{"formula": "orthorhombic Ag2GeTe3", "sg": "Cmc2_1", "xc": "GGA-PBEsol", "cell volume [Å³]": 727.0, "number of atoms in the cell": 24}
{"formula": "rhombohedral LaGaO3", "sg": "R-3c", "xc": "OFR2", "cell volume (hexagonal axes, Z = 6) [Å³]": 350.9}
{"formula": "YbSiH6", "sg": "C2/c", "xc": "GGA-PBE", "cell volume [Å³]": 269.8, "number of atoms in the cell": 32}
{"formula": "cubic Ti3SiC4", "sg": "P-43m", "xc": "GGA-PBEsol", "cell volume [Å³]": 97.96, "number of atoms in the cell": 8}
{"formula": "NaVOF3", "sg": "C2/m", "xc": "PBE+U", "cell volume (Z = 8) [Å³]": 653.8}
{"formula": "cubic TiZrBa2O6", "sg": "Fm-3m", "xc": "GGA-PBE", "cell volume [Å³]": 559.8, "number of formula units Z": 4, "volume per atom [Å³]": 13.99}
{"formula": "rocksalt CuO", "xc": "vdW-DF-C09", "cell volume (Z = 4) [Å³]": 73.47, "volume per atom [Å³]": 9.184}
{"formula": "monoclinic TaTiSe4", "sg": "P2/m", "xc": "r2SCAN+D4", "cell volume (Z = 1) [Å³]": 134.7}
{"formula": "monoclinic AlZnCuSe3", "sg": "Cm", "xc": "AM05", "cell volume (12 atoms) [Å³]": 268.5}
{"formula": "monoclinic Ti5Sc2O13", "sg": "C2/c", "xc": "r²SCAN", "cell volume (80 atoms) [Å³]": 855.2, "volume per atom [Å³]": 10.69}
{"formula": "MgMo2O7", "sg": "P21", "xc": "r²SCAN", "cell volume [Å³]": 343.6, "number of formula units Z": 2}
{"formula": "monoclinic Zn3Pt4Sc2", "sg": "C2/m", "xc": "GGA-PBEsol", "cell volume (18 atoms) [Å³]": 274.3}
{"formula": "NiAs-type ScTe", "sg": "P63/mmc", "xc": "GGA-PBEsol", "cell volume (4 atoms) [Å³]": 98.18}
{"formula": "β-GaLiO2", "xc": "LDA", "cell volume [Å³]": 164.0, "number of atoms in the cell": 16}
{"formula": "CaB2SnO6", "sg": "R-3c", "xc": "r2SCAN+rVV10", "cell volume (hexagonal axes, 60 atoms) [Å³]": 659.3, "volume per atom [Å³]": 10.99}
{"formula": "Mn2O3", "sg": "Pbca", "xc": "GGA-PBE", "cell volume (Z = 16) [Å³]": 848.0}
{"formula": "InGaN2", "sg": "R-3m", "xc": "GGA-PBEsol", "cell volume (hexagonal axes) [Å³]": 131.8, "number of formula units Z": 3}
{"formula": "monoclinic InCl3", "sg": "C2/m", "xc": "PET-OMat-S+D3(BJ) (machine-learned potential)", "cell volume [Å³]": 428.7, "number of atoms in the cell": 16}
{"formula": "monoclinic NaYSi2O8H4", "sg": "P2_1", "xc": "r2SCAN+rVV10", "cell volume (32 atoms) [Å³]": 301.8}
{"formula": "orthorhombic NbWVTiO8", "sg": "Pmmm", "xc": "rSCAN", "remark": "doubtful", "cell volume [Å³]": 130.8, "number of atoms in the cell": 12}
{"formula": "geikielite (TiMgO3)", "sg": "R-3", "xc": "r2SCANh", "cell volume (hexagonal axes) [Å³]": 304.5, "number of atoms in the cell": 30}
{"formula": "tetragonal Ni2YbB2C", "sg": "I4/mmm", "xc": "r²SCAN", "cell volume (Z = 2) [Å³]": 126.6}
{"formula": "hexagonal Ni3Co4Nd2C3", "sg": "P6/mmm", "xc": "GGA-PBE", "cell volume [Å³]": 283.9, "number of atoms in the cell": 24}
{"formula": "SnSiS2Se2", "sg": "C2/m", "xc": "rev-vdW-DF2", "cell volume [Å³]": 273.5, "number of formula units Z": 2, "volume per atom [Å³]": 22.79}